Task: estimate the r2SCAN with HSE06 band edges result for F substituting for O in RbNa2BO3 (Pmmn, orthorhombic) (site 2b at 0.25 0.75 0.96).
Answer: E(1+/0) - E_VBM 4.00 eV, E_CBM - E(1+/0) 0.85 eV, E(0/1-) - E_VBM 4.56 eV and E_CBM - E(0/1-) 0.29 eV